formula	symmetry	method	result
ZnGeTe2	P3m1	r²SCAN	density 5.70 g/cm³; cohesive energy 2.72 eV/atom
HfZn3Ga2	P4/mmm	r²SCAN	density 9.10 g/cm³; energy above competing phases 13 meV/atom; cohesive energy 3.01 eV/atom; states at Fermi level 0.19 per eV per atom
Li2MnSiO4 (dilithium manganese silicate)	Pmn21	r2SCAN+U	density 3.19 g/cm³; energy above competing phases -34 meV/atom
Nb5W	Cmmm	B3LYP	density 9.99 g/cm³